crystal & space group & functional & result \\
\hline
trigonal Ga$_{2}$InTeSe$_{2}$ & P3m1 & r2SCAN+D3(BJ) & volume of the conventional unit cell 336.7 Å³; number of atoms in the cell 12 \\
CuAgAl2Se2Te2 & P1 & r²SCAN & volume of the conventional unit cell 207.3 Å³; number of formula units Z 1 \\
orthorhombic Ag$_{2}$NbS$_{8}$P$_{2}$ & Pnma & HSEsol & volume of the conventional unit cell 2166 Å³; number of formula units Z 8; volume per atom 20.83 Å³ \\
MnP-type RhSb & - & r2SCAN+rVV10 & volume of the conventional unit cell 147.2 Å³; number of formula units Z 4 \\
monoclinic ordered Hf$_{0.5}$Zr$_{0.25}$Ti$_{0.25}$Si & Pm & PET-MAD-S 1.6 (machine-learned potential) & volume of the conventional unit cell (8 atoms) 133.0 Å³; volume per atom 16.63 Å³ \\
GeZr3O8 & P-4m2 & PBEsol & volume of the conventional unit cell 130.6 Å³; number of atoms in the cell 12 \\
rhombohedral YTlTeSe & R3m & r2SCAN+rVV10 & volume of the conventional unit cell (hexagonal axes, Z = 3) 376.3 Å³ \\
trigonal TaZrS$_{4}$ & P$\bar{3}$m1 & PBE+D3(BJ) & volume of the conventional unit cell 481.3 Å³; number of formula units Z 4 \\
rhombohedral BiNb$_{3}$P$_{6}$O$_{24}$ & R3 & r²SCAN & volume of the conventional unit cell (hexagonal axes, 102 atoms) 1492 Å³ \\
SrTiO3 & R3m & rigid-ion Morse (force field) & volume of the conventional unit cell (hexagonal axes, Z = 3) 181.1 Å³ \\
monoclinic GeSiN$_{2}$O & Cm & PBEsol & volume of the conventional unit cell (20 atoms) 256.4 Å³; volume per atom 12.82 Å³ \\
monoclinic HfCdSi$_{2}$O$_{7}$ & C2 & LAK & volume of the conventional unit cell (Z = 2) 271.6 Å³ \\
trigonal In$_{2}$NP & P3m1 & PBE & volume of the conventional unit cell 83.95 Å³; number of atoms in the cell 4; volume per atom 20.99 Å³ \\
cubic Hf$_{4}$O & Pm$\bar{3}$m & PBEsol & volume of the conventional unit cell 88.27 Å³; number of atoms in the cell 5 \\
rhombohedral Zn$_{4}$Cd$_{3}$S$_{3}$Te$_{4}$ & R3m & r²SCAN & volume of the conventional unit cell (hexagonal axes, 42 atoms) 1142 Å³ \\
Ru3Ni & Imm2 & PBEsol & volume of the conventional unit cell 101.6 Å³; number of atoms in the cell 8; volume per atom 12.70 Å³ \\
zinc-blende SiSn & - & GFN1-xTB (tight binding) & volume of the conventional unit cell 219.9 Å³; number of formula units Z 4; volume per atom 27.48 Å³ \\
triclinic MnK$_{4}$Si$_{2}$O$_{7}$ & P$\bar{1}$ & PBE+U & volume of the conventional unit cell (Z = 1) 249.3 Å³ \\
BaCa2Mg2 & P4/mbm & r²SCAN & volume of the conventional unit cell 365.1 Å³; number of atoms in the cell 10 \\
SiO2 & R32 & MACE-MPA-0 (machine-learned potential) & volume of the conventional unit cell (hexagonal axes) 443.8 Å³; number of formula units Z 9 \\
tetragonal cadmium arsenide & I4$_{1}$/acd & r2SCAN+D3 & volume of the conventional unit cell (Z = 32) 4069 Å³; volume per atom 25.43 Å³ \\
BaPdSc2O6 & Pnma & r²SCAN & volume of the conventional unit cell 1069 Å³; number of formula units Z 8 \\
hexagonal ordered V$_{2}$Ge$_{0.5}$Si$_{0.5}$N & P$\bar{6}$m2 & PET-OMat-S (machine-learned potential) & volume of the conventional unit cell 92.20 Å³; number of atoms in the cell 8 \\
BeO & Fm-3m & HSE06 & volume of the conventional unit cell (8 atoms) 46.88 Å³ \\